[HSE06 + spin-orbit coupling] Ba3HfTi2O9 [#164], valence-band holes: (PF/τ)_max (300 K) = 37 ×10¹⁰ W/(m K² s), (PF/τ)_max (600 K) = 62 ×10¹⁰ W/(m K² s), (PF/τ)_max (900 K) = 76 ×10¹⁰ W/(m K² s)
[HSE06 + spin-orbit coupling] ThGa2 [#141], valence-band holes: (PF/τ)_max (300 K) = 41 ×10¹⁰ W/(m K² s), (PF/τ)_max (600 K) = 93 ×10¹⁰ W/(m K² s), (PF/τ)_max (900 K) = 110 ×10¹⁰ W/(m K² s)
[r2SCAN + spin-orbit coupling] K2Si4O9 [#176], valence-band holes: (PF/τ)_max (300 K) = 14 ×10¹⁰ W/(m K² s), (PF/τ)_max (600 K) = 25 ×10¹⁰ W/(m K² s), (PF/τ)_max (900 K) = 29 ×10¹⁰ W/(m K² s)
[r2SCAN + spin-orbit coupling] Mg2Nb2O7 [C2/m], holes: peak relaxation-time-normalized power factor at 300 K with S at least 100 μV K⁻¹ in absolute value = 8.2 ×10¹⁰ W/(m K² s)
[HSE06 + spin-orbit coupling] Ba2Ag2TeSF2 [#99], valence-band holes: peak relaxation-time-normalized power factor at 600 K with S at least 100 μV K⁻¹ in absolute value = 13 ×10¹⁰ W/(m K² s)
[r2SCAN + spin-orbit coupling] Li2MgSi [#215], valence-band holes (remark: The undoped crystal's own electrons and holes change the coefficient by 10 μV/K or more up to 10¹⁹ per cm³ at 600 K and up to 10²⁰ at 900 K, and the second set's often at heavier doping and lower temperature too. Those values hang on the gap, and on giving electrons and holes the same relaxation time. r2SCAN usually makes a gap too narrow. HSE06 gives these bands a gap of 0.49 eV): (PF/τ)_max (300 K) = 37 ×10¹⁰ W/(m K² s), (PF/τ)_max (600 K) = 77 ×10¹⁰ W/(m K² s), (PF/τ)_max (900 K) = 120 ×10¹⁰ W/(m K² s)
[r2SCAN + spin-orbit coupling] Ba2GaTaO6 [#225], valence-band holes: (PF/τ)_max (300 K) = 36 ×10¹⁰ W/(m K² s), (PF/τ)_max (600 K) = 62 ×10¹⁰ W/(m K² s), (PF/τ)_max (900 K) = 75 ×10¹⁰ W/(m K² s)
[r2SCAN + spin-orbit coupling] Tl2P2S6 [#71], valence-band holes: (PF/τ)_max (300 K) = 16 ×10¹⁰ W/(m K² s), (PF/τ)_max (600 K) = 29 ×10¹⁰ W/(m K² s), (PF/τ)_max (900 K) = 33 ×10¹⁰ W/(m K² s)
[HSE06 + spin-orbit coupling] ordered MgTe0.8S0.2 [#119], valence-band holes: peak relaxation-time-normalized power factor at 300 K with S at least 100 μV K⁻¹ in absolute value = 5.4 ×10¹⁰ W/(m K² s)
[r2SCAN + spin-orbit coupling] BiSbTe3 [P2/m], holes (remark: The undoped crystal's own electrons and holes change the coefficient by 10 μV/K or more up to 10¹⁹ per cm³ at 300 K, up to 10²⁰ at 600 K and up to 10²⁰ at 900 K, and the second set's often at heavier doping and lower temperature too. Those values hang on the gap, and on giving electrons and holes the same relaxation time. r2SCAN usually makes a gap too narrow. HSE06 gives these bands a gap of 0.12 eV): (PF/τ)_max (300 K) = 21 ×10¹⁰ W/(m K² s), (PF/τ)_max (600 K) = 36 ×10¹⁰ W/(m K² s)
[HSE06 + spin-orbit coupling] Ruddlesden-Popper Rb3Cd2Cl7, electron carriers: (PF/τ)_max (300 K) = 3.5 ×10¹⁰ W/(m K² s), (PF/τ)_max (600 K) = 8.4 ×10¹⁰ W/(m K² s), (PF/τ)_max (900 K) = 13 ×10¹⁰ W/(m K² s)
[HSE06 + spin-orbit coupling] AgGaO2 [Pna21], electrons: (PF/τ)_max (300 K) = 2.2 ×10¹⁰ W/(m K² s), (PF/τ)_max (600 K) = 6.1 ×10¹⁰ W/(m K² s), (PF/τ)_max (900 K) = 11 ×10¹⁰ W/(m K² s)